DFT results

Task: estimate the r2SCAN result for rhombohedral LaNiCu₂Al₄ (R3̄m, No. 166).
Answer: energy of formation -0.43 eV/atom

Q: What does HSE06 with spin-orbit coupling give for zinc blende beryllium polonide (F4̄3m, No. 216)?
A: The excess of the least direct gap over the band gap by HSE06 with spin-orbit coupling is 0.33 eV and the narrowing of HSE06's band gap by spin-orbit coupling is 0.85 eV.